r²SCAN+D4 gives Td-MoTe2 a unit cell volume of 315.4 Å³, a number of formula units Z of 4 and a volume per atom of 26.28 Å³. LDA predicts that hexagonal H2CdO2 has a unit cell volume of 45.32 Å³ and a number of formula units Z of 1. LDA gives Ni3 Pb4 Pt2 (No. 156) a unit cell volume (9 atoms) of 164.0 Å³ and a volume per atom of 18.22 Å³. MACE-MPA-0 (machine-learned potential) predicts that Hf1 O4 Sn1 (No. 12) has a unit cell volume (24 atoms) of 339.3 Å³ and a volume per atom of 14.14 Å³. PET-OMat-S (machine-learned potential) gives CoRh2Ir (Pmm2) a unit cell volume (Z = 1) of 54.32 Å³. r²SCAN gives Nb1 P1 Se4 (No. 65) a unit cell volume of 278.6 Å³ and a number of atoms in the cell of 12. PET-OMat-S (machine-learned potential) predicts that Au1 Mg1 Pb1 Y1 (No. 216) has a unit cell volume (16 atoms) of 378.6 Å³. HSE06 gives Al2 Li1 (No. 225) a unit cell volume (12 atoms) of 209.6 Å³ and a volume per atom of 17.47 Å³. r²SCAN+rVV10 gives wurtzite-derived MnGeN2 a unit cell volume (16 atoms) of 187.8 Å³. vdW-DF-cx gives rhombohedral SbI3 a unit cell volume (hexagonal axes, Z = 6) of 967.2 Å³. PET-OMat-S (machine-learned potential) predicts that Nb1 Si1 Ti1 (No. 46) has a unit cell volume of 192.4 Å³ and a number of formula units Z of 4. PBEsol predicts that Ce2 Fe1 O4 (No. 139) has a unit cell volume of 171.9 Å³ and a number of formula units Z of 2. B3PW91 predicts that CuAu-type CuGaTe2 has a unit cell volume of 111.1 Å³, a number of atoms in the cell of 4 and a volume per atom of 27.77 Å³. r²SCAN gives Cu8 Y1 (No. 166) a unit cell volume (hexagonal axes, Z = 9) of 1088 Å³ and a volume per atom of 13.43 Å³. HSE06 predicts that Hg2 Sb4 Si1 Sn1 (No. 82) has a unit cell volume of 518.3 Å³ and a number of formula units Z of 2. PBEsol predicts that Al2 As3 In1 (No. 44) has a unit cell volume of 294.1 Å³ and a number of atoms in the cell of 12. HISS predicts that Ir2 La1 Nb1 Ta1 (No. 22) has a unit cell volume (20 atoms) of 419.1 Å³. MACE-MPA-0 (machine-learned potential) predicts that Cd1 O4 Sn3 (No. 156) has a unit cell volume of 165.2 Å³ and a number of atoms in the cell of 8. HSE06 predicts that MAX-phase Nb2GeC has a unit cell volume (8 atoms) of 113.2 Å³. r²SCAN+D3 predicts that C15 YIr2 (Fd-3m) has a unit cell volume (Z = 8) of 423.4 Å³. r²SCAN gives Cd2 Cs2 O3 (No. 11) a unit cell volume (Z = 2) of 308.6 Å³ and a volume per atom of 22.04 Å³. r²SCAN predicts that Be1 Ni9 Ta2 (No. 123) has a unit cell volume of 135.2 Å³ and a number of formula units Z of 1. r²SCAN gives O2 Pb1 (No. 62) a unit cell volume of 160.9 Å³ and a number of formula units Z of 4. rigid-ion Morse (force field) predicts that tetragonal BaTiO3 (remark: doubtful) has a unit cell volume (5 atoms) of 64.12 Å³ and a volume per atom of 12.82 Å³. r²SCAN predicts that Mg1 Mo1 O3 (No. 2) has a unit cell volume (10 atoms) of 105.9 Å³ and a volume per atom of 10.59 Å³. PBE+D3(BJ) gives AlInGa6P4As4 (P1) a unit cell volume of 358.3 Å³, a number of formula units Z of 1 and a volume per atom of 22.40 Å³. r²SCAN predicts that TiAl3-type Pd3In has a unit cell volume of 128.5 Å³ and a number of atoms in the cell of 8. PBE predicts that Al5 Co1 Ni3 Ru1 (No. 38) has a unit cell volume of 247.0 Å³, a number of formula units Z of 2 and a volume per atom of 12.35 Å³. r²SCAN gives Li2ScCl5 (Cmcm) a unit cell volume of 759.0 Å³, a number of formula units Z of 4 and a volume per atom of 23.72 Å³. r²SCAN predicts that TiCu2Al (P4/mmm) has a unit cell volume of 54.28 Å³ and a number of atoms in the cell of 4. r²SCAN gives zinc-blende ZnS a unit cell volume (Z = 4) of 155.5 Å³. r²SCAN+rVV10 predicts that Ba(IO3)(NO3) (Pmn21) has a unit cell volume (18 atoms) of 310.9 Å³.